First-principles data

Compound & Space group & Case & Functional & Remark & Result & measured \\
\hline
wurtzite AlN & - & C_N–Sc_Al complex & HSE06 & - & pair binding energy for Fermi level in the middle of the gap (> 0 is attractive) -0.06 eV; pair binding energy for Fermi level at the conduction band minimum (> 0 is attractive) -0.06 eV; pair binding energy for neutral defects (> 0 is attractive) 0.43 eV & - \\
PdGa2Br8 & C2/m & - & r2SCAN+rVV10 shifted to the HSE06 gap & - & static index of refraction (electronic only) 1.99; ε_inf 3.95; 589 nm refractive index 2.09; Δn(λ → ∞) 0.229; optical birefringence at 589 nm 0.315; Abbe value 10 & - \\
Mg₂Ge₂As₃P & C2 & electrons & r2SCAN with spin–orbit coupling & - & maximum PF/τ at 300 K with a Seebeck coefficient of at least 100 μV/K in magnitude 24 ×10¹⁰ W/(m K² s) & - \\
pyrite-type PbO₂ & - & +3% shear strain between [110] and [001] & PBEsol & - & min. optical phonon freq. at Γ (imag. as negative) -40.67 1/cm & - \\
TlZrF5 & P21/c & - & r2SCAN & - & avg. Bader vol. (Tl) 29.2 Å3; avg. Bader vol. (Zr) 9.2 Å3; avg. Bader vol. (F) 13.3 Å3 & - \\
Ca₆N₃IF₂ & P3̄m1 & - & r2SCAN shifted to the HSE06 gap with spin–orbit coupling & - & static index of refraction (electronic only) 2.13; ε_inf 4.53; 589 nm refractive index 2.24; Δn(λ → ∞) 0.033; optical birefringence at 589 nm 0.034; direct absorption edge (α = 1 μm⁻¹) 3.03 eV & - \\
Gd₂Cu(SO₄)₂(TeO₃)₂ & P1̄ & - & r2SCAN & - & me* at 22° from [111̄] 39 mₑ & - \\
antifluorite Na₂S & Fm3̄m & - & r2SCANh & - & stiffness matrix element C33 58.1 GPa; stiffness matrix element C44 19.3 GPa; stiffness matrix element C66 19.3 GPa & C44 = 21.3 GPa (antifluorite) \\
Li₄CuPu₃S₈ & R3̄m & - & r2SCAN & - & magnetic moment per atom 0.81 μB per atom & - \\
Ba₆IrPdAg₂ & R3 & - & r2SCAN & - & volume 42.3 Å³ per atom & - \\
YWB4 & Pbam & (010) surface, ending in B over B and Y & r2SCAN & - & specific surface energy 2.73 J m⁻² & - \\
Ge(SO₃)₂(101̄) surface & P2₁/c & terminated by O over O and O, from the bulk band edges & r2SCAN & - & CBM depth below vacuum 4.49 eV & - \\
Pd₂AgAu & Imma & - & HSE06 & - & calculated bandgap energy 0.00 eV & - \\
BaS₃O₉ & P2₁ & holes & HSE06 with spin–orbit coupling & The holes are so heavy that they may hop rather than move in bands, which the calculation assumes & thermoelectric power (TEP) at 600 K with doping of 1e+18 per cubic centimetre 798 μV/K; thermoelectric power (TEP) at 600 K with doping of 1e+19 per cubic centimetre 600 μV/K; thermoelectric power (TEP) at 600 K with doping of 1e+20 per cubic centimetre 401 μV/K; thermoelectric power (TEP) at 600 K with doping of 1e+21 per cubic centimetre 195 μV/K & - \\
ordered Hf₀.₅Zr₀.₅O₂ & Pc & La_Hf–Sr_Hf complex, an ordered alloy & HSE06 & the host may rearrange around La_Hf–Sr_Hf(-1) & acceptor level (-1/0) above Ev 0.96 eV; acceptor level (-1/0) below Ec 4.62 eV; transition level (-3/-1) above Ev 1.39 eV; transition level (-3/-1) below Ec 4.19 eV & - \\
EuLu₂F₈ & C2/m & - & HSE06 & - & calculated bandgap energy 3.99 eV & - \\
P3̄1m CaSb₂O₆ (101̄2) on F4̄3m GaP (100) & - & - & r2SCAN+rVV10 with HSE06 band edges & - & valence band offset Ev(CaSb₂O₆) − Ev(GaP) -3.78 eV; conduction band offset Ec(CaSb₂O₆) − Ec(GaP) -1.19 eV & - \\
sapphire (Al₂O₃) & - & Hf_Al–V_O complex & HSE06 & shallow levels aren't counted & highest stable q 3 e; lowest stable charge state -3 e & - \\
CeBr₃F & Pmma & - & r2SCAN+rVV10 & - & hole effective mass along [100] 1.2 mₑ; mh* (∥ c) 2.2 mₑ; b-axis hole effective mass 6.1 mₑ & - \\
Rh₃Sn & Pm3̄m & - & PET-OMAD-S (machine-learned potential) & - & bulk modulus B 220 GPa & - \\
AuSn₂Se & R3̄m & - & r2SCAN+rVV10 & - & volume-specific absorption cross-section σ_abs/V of a small sphere in H₂O (400–700 nm) 11 μm²/μm³; volume-specific absorption cross-section σ_abs/V of a small sphere in H₂O (700–1350 nm) 3.3 μm²/μm³ & - \\
RbAuBr5 & C2/c & - & HSE06 & - & calculated band gap with SOC 0.00 eV & - \\
CsRbLiRhBr6 & P3m1 & +3% biaxial strain in the (11-20) plane & PBEsol & - & min. optical phonon freq. at Γ (imag. as negative) 29.52 1/cm; direction-averaged optical dielectric constant 3.609; long-wavelength index of refraction (isotropic average) 1.900 & - \\
PbScO2F & P21/m & - & r2SCANh & - & calculated bandgap energy 3.94 eV & - \\